crystal; space group; theory; result
Ca2Br3Cl; No. 12; r2SCAN + SOC; "spin splitting of the valence band 0.00 meV; valence-band linear Rashba/Dresselhaus spin-splitting coefficient 0.00 eV Å; conduction-electron spin splitting 0.00 meV; spin-splitting strength α in the conduction band 0.00 eV Å"
C13H15NO; No. 2; r2SCAN + SOC; "spin splitting of the valence band 0.00 meV; valence-band linear Rashba/Dresselhaus spin-splitting coefficient 0.00 eV Å; conduction-electron spin splitting 0.00 meV; spin-splitting strength α in the conduction band 0.00 eV Å"
Ta3TeI7; No. 186; r2SCAN + SOC; "spin splitting of the valence band 0.00 meV; conduction-electron spin splitting 0.00 meV; spin-splitting strength α in the conduction band 0.08 eV Å"
Ga2SrBr6; No. 146; r2SCAN + SOC; "spin splitting of the valence band 20 meV; conduction-electron spin splitting 0.00 meV"
TlK4Cl5; No. 71; r2SCAN + SOC; "spin splitting of the valence band 0.00 meV; valence-band linear Rashba/Dresselhaus spin-splitting coefficient 0.00 eV Å; conduction-electron spin splitting 0.00 meV; spin-splitting strength α in the conduction band 0.00 eV Å"
C7H6O2; No. 14; r2SCAN + SOC; "spin splitting of the valence band 0.00 meV; valence-band linear Rashba/Dresselhaus spin-splitting coefficient 0.00 eV Å; conduction-electron spin splitting 0.00 meV; spin-splitting strength α in the conduction band 0.00 eV Å"
SrRbCs2Br5; No. 71; r2SCAN + SOC; "spin splitting of the valence band 0.00 meV; valence-band linear Rashba/Dresselhaus spin-splitting coefficient 0.00 eV Å; conduction-electron spin splitting 0.00 meV; spin-splitting strength α in the conduction band 0.00 eV Å"
PaCs2F7; No. 15; r2SCAN + SOC; "spin splitting of the valence band 0.00 meV; valence-band linear Rashba/Dresselhaus spin-splitting coefficient 0.00 eV Å; conduction-electron spin splitting 0.00 meV; spin-splitting strength α in the conduction band 0.00 eV Å"